Calculated properties

SrMg2In (space group F-43m) by PET-OMAD-S (machine-learned potential) => cell volume 419.9 Å³, number of formula units Z 4
Mo2RuIrO8 (space group P2/m) by DFT-r2SCAN => cell volume (Z = 1) 131.2 Å³, volume per atom 10.93 Å³
Al3P2As (space group Pmn21) by PET-OMAD-S (machine-learned potential) => cell volume (Z = 2) 254.7 Å³
rock-salt germanium monosulfide (space group Fm-3m) by rev-vdW-DF2 => cell volume 158.2 Å³, number of formula units Z 4
BiFeSb14Te24 (space group Cm) by r²SCAN+rVV10 => cell volume 2600 Å³, number of atoms in the cell 80, volume per atom 32.50 Å³
CuTa2O6 (space group C2/m) by r²SCAN+U => cell volume 212.0 Å³, number of formula units Z 2, volume per atom 11.78 Å³
TiMnPb (space group P63/mmc) by DFT-r2SCAN (remark: doubtful) => cell volume (Z = 2) 113.3 Å³, volume per atom 18.88 Å³
Ba2CdO3 (space group C2/c) by DFT-PBEsol => cell volume (Z = 8) 897.0 Å³, volume per atom 18.69 Å³
ZrGeTe (space group P4/nmm) by r²SCAN+D4 => cell volume (6 atoms) 139.4 Å³, volume per atom 23.24 Å³
zinc-blende indium phosphide by GFN1-xTB (tight binding) => cell volume 213.3 Å³, number of atoms in the cell 8
Sr2CaReS6 (space group I4/m) by DFT-PBE => cell volume (20 atoms) 477.7 Å³
SnGe2Se2Te (space group Cmc21) by PET-OMat-S (machine-learned potential) => cell volume 685.8 Å³, number of atoms in the cell 24
ZrSi2O6 (space group C2) by SevenNet-l3i5 (machine-learned potential) => cell volume 298.7 Å³, number of formula units Z 2
KNaBaSnO4 (space group P-1) by DFT-PBEsol => cell volume (16 atoms) 265.4 Å³, volume per atom 16.59 Å³
Ra3AcRhO6 (space group R-3c) by DFT-r2SCAN => cell volume (hexagonal axes, Z = 6) 1208 Å³
La2Cu2Sn (space group Cmmm) by DFT-r2SCAN => cell volume 242.9 Å³, number of atoms in the cell 10
Ca2YHfAs4 (space group P2/m) by DFT-r2SCAN => cell volume (Z = 1) 193.6 Å³
cubic scandium nitride by vdW-DF-cx => cell volume 89.96 Å³, number of formula units Z 4
Pb2Zn2SeTe3 (space group P3m1) by SevenNet-0+D3(BJ) (machine-learned potential) => cell volume 274.2 Å³, number of formula units Z 1
ZrPt2O6 (space group P-31m) by DFT-PBEsol => cell volume (9 atoms) 102.6 Å³
CH6N2 (space group P21/c) by r²SCAN+rVV10 => cell volume 265.3 Å³, number of formula units Z 4
C10H18Cl2CoN6 (space group P-1) by r²SCAN+rVV10 => cell volume 718.5 Å³, number of atoms in the cell 74, volume per atom 9.710 Å³
BaPdSn2 (space group R-3m) by GAM => cell volume (hexagonal axes) 366.3 Å³, number of formula units Z 3, volume per atom 30.52 Å³
Nb2AuAl (space group P4/mmm) by DFT-r2SCAN => cell volume 67.64 Å³, number of atoms in the cell 4
CdZn3S4 (space group P-43m) by DFT-r2SCAN => cell volume 167.2 Å³, number of formula units Z 1
Ba2CoMnO6 (space group Pmma) by r²SCAN+U => cell volume 269.4 Å³, number of formula units Z 2
Ru7Ir (space group I4/mmm) by SevenNet-0 (machine-learned potential) => cell volume (Z = 2) 226.1 Å³
gallium antimonide (GaSb) (space group I-4m2) by DFT-PBE => cell volume 96.56 Å³, number of atoms in the cell 4, volume per atom 24.14 Å³
ScAg2In4 (space group P4/mmm) by HISS => cell volume (Z = 1) 154.6 Å³
FeVMoO7 (space group P-1) by r²SCAN+U => cell volume 287.6 Å³, number of atoms in the cell 20, volume per atom 14.38 Å³
Mg3RuAu2 (space group P4/mmm) by DFT-PBEsol => cell volume 97.84 Å³, number of atoms in the cell 6
Hf2MnRh (space group P4/mmm) by DFT-PBEsol => cell volume 63.30 Å³, number of formula units Z 1, volume per atom 15.82 Å³